Computed values

With rigid-ion Morse (force field), we obtain for BaSrZrSnO6 (P42/m) (remark: doubtful) a conventional cell volume of 283.1 Å³, a number of formula units Z of 2 and a volume per atom of 14.15 Å³. With GGA-PBE, we obtain for Mg4SSeTe2 (Imm2) a volume of the unit cell of 743.5 Å³ and a number of formula units Z of 4. With r2SCAN+rVV10, we obtain for olivine-type lithium nickel phosphate a unit cell volume of 269.6 Å³, a number of formula units Z of 4 and a volume per atom of 9.630 Å³. Calculations on N2O3 (dinitrogen trioxide) (P-421m) with r2SCAN+rVV10 yield a volume of the conventional unit cell of 181.6 Å³ and a number of atoms in the cell of 10. With r²SCAN, we obtain for La2SnS4 (I-42d) a volume of the unit cell (Z = 4) of 674.8 Å³. With EAM (force field), we obtain for hcp magnesium a cell volume V (2 atoms) of 45.56 Å³. With r2SCAN+U+rVV10, we obtain for CsMn2SnBr8 (P-3) a conventional cell volume (12 atoms) of 390.4 Å³. Calculations on A15-type V3Ge with r²SCAN yield a unit cell volume of 106.5 Å³ and a number of formula units Z of 2. Calculations on CaScTaCu2 (I-4m2) with WC (remark: doubtful: it relaxed to a cell whose proportions differ from the given one's by over 8%) yield a volume of the conventional unit cell of 197.9 Å³ and a number of atoms in the cell of 10. Calculations on VGaO3 (R-3) with GGA-PBEsol yield a cell volume V (hexagonal axes) of 294.1 Å³ and a number of atoms in the cell of 30. With vdW-DF, we obtain for SrCa2LaNi (P4/mmm) a volume of the unit cell of 182.0 Å³ and a number of formula units Z of 1. With HISS, we obtain for 1:2 ordered perovskite barium magnesium tantalate a cell volume of 202.8 Å³, a number of atoms in the cell of 15 and a volume per atom of 13.52 Å³. With r2SCAN+rVV10, we obtain for Y3PTe2 (C2/m) a unit cell volume of 643.7 Å³ and a number of atoms in the cell of 24. With HSE, we obtain for MgMnAl (Pmmm) (remark: doubtful) a unit cell volume (3 atoms) of 62.86 Å³ and a volume per atom of 20.95 Å³. Calculations on In2Au2O3Se3 (C2) with GGA-PBEsol yield a unit-cell volume of 369.2 Å³ and a number of atoms in the cell of 20. With SevenNet-l3i5 (machine-learned potential), we obtain for MnRh3Ga2 (P2/m) (remark: doubtful: it relaxed to a cell whose proportions differ from the given one's by over 8%) a unit cell volume of 83.84 Å³ and a number of atoms in the cell of 6. With MACE-MPA-0 (machine-learned potential), we obtain for BaSrO4 (I422) a unit-cell volume of 187.6 Å³, a number of formula units Z of 2 and a volume per atom of 15.63 Å³. Calculations on V5Mn4C3 (I4/mmm) with r²SCAN yield a volume of the conventional unit cell of 268.6 Å³, a number of atoms in the cell of 24 and a volume per atom of 11.19 Å³. With MACE-MPA-0 (machine-learned potential), we obtain for NiPt3Au4 (R-3m) a unit-cell volume (hexagonal axes) of 390.5 Å³ and a number of atoms in the cell of 24. With SG4, we obtain for Rb2CdSn (Cmcm) a volume of the unit cell of 649.8 Å³ and a number of atoms in the cell of 16. With r2SCAN+D3(BJ), we obtain for WTa3Se8 (P-6m2) a volume of the conventional unit cell of 261.7 Å³ and a number of formula units Z of 1. With MACE-MPA-0 (machine-learned potential), we obtain for Mg3Pb3Se2Te4 (P3m1) a cell volume V (Z = 1) of 451.2 Å³ and a volume per atom of 37.60 Å³. Calculations on PbLaO2Br (Cmcm) with r2SCAN+rVV10 yield a unit cell volume of 417.4 Å³ and a number of atoms in the cell of 20. With MACE-MPA-0 (machine-learned potential), we obtain for AgZn2GaO4 (P2/m) a unit-cell volume of 94.48 Å³ and a number of atoms in the cell of 8.